Computed values

Calculations on TiMoMn4 (space group #216) with r2SCAN meta-GGA yield a cell volume (24 atoms) of 294.2 Å³ and a volume per atom of 12.26 Å³.
Calculations on Ti2MoMn2AlC4 (space group P-6m2) with r2SCAN meta-GGA yield a cell volume (Z = 1) of 106.5 Å³.
With EAM (force field), we obtain for Co3Pt4Ni2 (space group #12) a cell volume of 225.6 Å³ and a number of atoms in the cell of 18.
Calculations on MgFeO4 (space group #13) with r2SCAN meta-GGA yield a cell volume (12 atoms) of 117.7 Å³ and a volume per atom of 9.810 Å³.